compound & symmetry & theory & result \\
\hline
Zn2PBr & R3m & vdW-DF-cx & unit-cell volume (hexagonal axes) 286.2 Å³; number of formula units Z 3; volume per atom 23.85 Å³ \\
VZrS₄ & P2/m, no. 10 & rVV10 & volume of the conventional unit cell 122.3 Å³; number of formula units Z 1 \\
In₅BP₄Sb₂ & Cm, no. 8 & MACE-MPA-0 (machine-learned potential) & unit cell volume 637.8 Å³; number of formula units Z 2; volume per atom 26.58 Å³ \\
Al₁₂Pt₇Ca₂ & P6̄, no. 174 & DFT (r2SCAN) & unit cell volume (Z = 1) 354.1 Å³ \\